Calculated properties

Zn4Si3GeO12 (P-1) (at 5 GPa) was studied in HSE, where its longest distance from O to its first shell of neighbours equals 2.151 Å and its change in volume equals -1.800 %.
Within r²SCAN, layered perovskite Sr2Nb2O7 (Cmc21) (-0.8% uniaxial strain along [001]) is found to have a longest distance from O to its first shell of neighbours of 2.244 Å and a mean transverse strain of 0.223 %.